DFT results

Compound & Space group & Case & Method & Remark & Conduction-band effective mass [m0] \\
\hline
Rb2BeSiO4 & Fddd & - & r²SCAN & - & 0.45 \\
ordered RbCl$_{0.25}$Br$_{0.75}$ & Pm$\bar{3}$m & - & r²SCAN & - & 0.40 \\
FrRbAg2Te2 & P-3m1 & - & GGA-PBEsol & - & 0.06 \\
Cl1 O4 P1 U1 & Cmcm & - & r2SCAN+U & - & 7.30 \\
F5 Ge1 Sb1 & P1 & - & r2SCAN+rVV10 & - & 2.00 \\
Mg2HgZnTe4 & Pm & - & HSE & - & 0.11 \\
C$_{10}$H$_8$CuN$_{10}$ & P2$_1$/c & - & r2SCAN+rVV10 & - & 21.00 \\
SrCaCr(PO4)2 & P-1 & - & r2SCAN+U & - & 24.00 \\
Cl6 Ga1 Na1 Zn2 & C2/c & - & r2SCAN+rVV10 & - & 1.50 \\
Cs1 F6 Ni1 Pb1 & P312 & - & r2SCAN+U & - & 3.40 \\
ordered Mg$_{0.2}$Zn$_{0.5}$Hg$_{0.3}$S$_{0.6}$Se$_{0.4}$ & C2 & - & GGA-PBEsol & - & 0.11 \\
Ga1 La2 N3 & C2/c & - & r²SCAN & - & 1.20 \\
F1 Na2 O2 Rh1 & P$\bar{3}$m1 & - & HSE & - & 1.17 \\
Li4CuAl3O8 & R-3m & - & r²SCAN & - & 2.90 \\
GdSb3O9 & P21/m & - & r²SCAN & - & 0.42 \\
Al4 O12 Ti2 Zr1 & R$\bar{3}$ & -3% uniaxial strain along [11-20] & GGA-PBEsol & doubtful & 2.34 \\
CsTlHgBr4 & P21/m & - & r2SCAN+rVV10 & - & 1.00 \\
C$_{13}$H$_{10}$Br$_2$FNO & P$\bar{1}$ & - & r2SCAN+rVV10 & - & 3.00 \\
K3Rh3NpS8 & R-3m & - & r²SCAN & - & 0.61 \\
BiCrF6 & R-3 & - & r2SCAN+U & - & 1.20 \\
Ba3 C4 N8 Na2 & P2$_1$/c & - & r²SCAN & - & 3.60 \\
K2 Pb1 Pu1 Se4 & P2/m & - & r2SCAN+rVV10 & - & 7.60 \\
Ca2 Cl1 Cu1 O2 & R$\bar{3}$m & - & r²SCAN & - & 1.30 \\
Ba1 Br1 N3 & P2$_1$/m & - & DFT-LDA & - & 0.90 \\
C$_{10}$H$_{14}$Br$_2$Ru & P$\bar{1}$ & - & r2SCAN+rVV10 & - & 5.90 \\
CaGe2Te3 & Immm & - & GGA-PBEsol & doubtful & 0.11 \\
KMoO2F3 & Imma & - & r²SCAN & - & 4.40 \\
ordered KAl$_{0.5}$Ga$_{0.5}$S$_2$ & C2 & - & DFT-LDA & - & 0.41 \\
Bi1 Lu1 Mg2 O6 & R3 & - & mBJ & - & 0.74 \\
Cs4 S4 Si1 & P4$_2$/nmc & - & r2SCAN+rVV10 & - & 0.66 \\
Cl2 I1 Ti1 & P$\bar{1}$ & - & r2SCAN+U+rVV10 & - & 5.80 \\
F8 Fr3 Te1 & I$\bar{4}$2m & - & r²SCAN & - & 11.00 \\